Calculated properties

CaV17B36 (P6/mmm); DFT-r2SCAN; magnetic moment per formula unit 0.00 μB
RbIn$_{9}$As$_{8}$Te$_{2}$ (P4$_{2}$/mmc); r²SCAN+rVV10; M$_{tot}$ per f.u. 0.00 Bohr magnetons
TiTaO4 (Pmn21); DFT-PBE; total spin moment 0.41 μB per formula unit
LiTh$_{2}$CCl$_{2}$ (P$\bar{3}$m1); DFT-r2SCAN; total magnetic moment 0.00 μB per formula unit
Mg$_{3}$NiO$_{4}$ (Pm$\bar{3}$m); r²SCAN+U+rVV10; M$_{tot}$ per f.u. 0.00 Bohr magnetons
cesium sulfide (P4/nmm); r²SCAN+rVV10; net magnetic moment 0.00 μB/formula unit
Cs$_{2}$RbNa(O$_{2}$)$_{2}$ (C2); DFT-r2SCAN; net magnetic moment 0.00 μB per formula unit
thortveitite-type Mn2P2O7 (C2/m); PBE+U (remark: other calculations of this phase find no net moment); magnetic moment per formula unit 10.00 μB
LaAlCO (P4/nmm); r²SCAN+D4; net magnetic moment 0.00 μB/formula unit
Th$_{6}$Bi$_{2}$Sb (I4/mmm); r²SCAN+rVV10; net magnetic moment 0.00 μB per formula unit
In2Ga2TiN5 (R3m); DFT-r2SCAN (remark: another spin order may be lower); total magnetic moment 0.79 μB/formula unit
LiHf$_{3}$N$_{4}$ (I4/mmm); DFT-r2SCAN; M$_{tot}$ per f.u. 0.00 Bohr magnetons
Hg$_{2}$In$_{4}$O$_{2}$SeS$_{4}$Cl$_{2}$ (P1); r²SCAN+rVV10; magnetic moment 0.00 μB per formula unit
Ca$_{2}$IrInO$_{6}$ (C2/m); DFT (LDA) (remark: another spin order may be lower); magnetic moment 1.57 μB per formula unit
NaZn$_{25}$S$_{25}$Cl (R3); DFT-r2SCAN; net moment 0.00 μB/formula unit
GaAl$_{3}$Se$_{6}$ (P3); DFT-r2SCAN; magnetic moment 0.00 μB/formula unit